Computed values

C10H16CdN2O4S4 [P-1] was studied in hybrid DFT (HSE06), where its clamped-ion dielectric permittivity ε(∞) equals 2.72, its refractive index (RI) equals 1.65, its birefringence Δn equals 0.157, its below-gap reflectance equals 0.060 and its electronic contribution to the polarizability equals 34.1 Å³ per formula unit.
KFeH4P4O14 [P-1] was studied in r²SCAN+U+rVV10 and HSE06, where its clamped-ion dielectric permittivity ε(∞) equals 2.56, its lattice contribution to the static dielectric constant equals 3.46, its refractive index (RI) equals 1.60, its birefringence Δn equals 0.076, its below-gap reflectance equals 0.053 and its electronic contribution to the polarizability equals 22.0 Å³ per formula unit.
SrSn2Se3 [Immm] was studied in r²SCAN and r²SCAN+rVV10 (remark: has imaginary modes), where its clamped-ion dielectric permittivity ε(∞) equals 15.4, its refractive index (RI) equals 3.93, its birefringence Δn equals 1.177, its below-gap reflectance equals 0.353, its electronic contribution to the polarizability equals 33.5 Å³ per formula unit and its maximum polar LO phonon wavenumber equals 186 cm⁻¹.
MgCdTe2 [Pm] was studied in hybrid DFT (HSE06), where its clamped-ion dielectric permittivity ε(∞) equals 5.76, its refractive index (RI) equals 2.40, its birefringence Δn equals 0.134, its below-gap reflectance equals 0.170 and its electronic contribution to the polarizability equals 20.0 Å³ per formula unit.